Calculated properties

## La4Hf3 (space group I4/mmm)
MS0 results
unit cell volume (Z = 2): 403.1 Å³

## WCoB (space group #62)
DFT (r2SCAN) results
unit cell volume: 120.8 Å³
number of atoms in the cell: 12
volume per atom: 10.07 Å³

## FeCr(PO₄)₂ (space group #11)
r2SCAN+U results
unit cell volume (Z = 2): 265.2 Å³
volume per atom: 11.05 Å³

## TaV₂C (space group #63)
DFT (r2SCAN) results
unit cell volume: 188.5 Å³
number of formula units Z: 4

## C₁₀H₁₇NO₃S (space group #2)
r2SCAN+rVV10 results
unit cell volume (Z = 2): 534.4 Å³

## zabuyelite (Li₂CO₃) (space group #15)
MACE-MPA-0 (machine-learned potential) results
unit cell volume (Z = 4): 243.6 Å³

## MnSe₂ (space group #166)
r2SCAN+rVV10 results
unit cell volume (hexagonal axes): 193.4 Å³
number of formula units Z: 3

## Pb₂SrS₃ (space group #164)
DFT-PBEsol results
unit cell volume (Z = 1): 156.9 Å³